First-principles data

crystal; space group; system; functional; isomer shift (IS) at the Sn site relative to CaSnO₃ or SnO₂ [mm/s]; ΔE_Q(Sn) [mm/s]; principal EFG component V_zz at the Sn site [×10²¹ V/m²]; electric field gradient asymmetry η at the tin nucleus
In5GaSn2; Pbam; 119Sn Mössbauer spectrum; r2SCAN; 2.82; 0.25; -3.03; 0.08
TlSnBr2F; P21/m; 119Sn Mössbauer spectrum; r2SCAN+rVV10; 3.63; 1.26; -15.1; 0.18